DFT results

Q: What does r²SCAN give for Al3 C3 Ta4 W2 (space group C2/c)?
A: The Bader partial charge averaged over Ta sites is 1.09 e, the Bader partial charge averaged over W sites is -0.01 e, the Bader partial charge averaged over Al sites is 0.39 e and the Bader partial charge averaged over C sites is -1.84 e.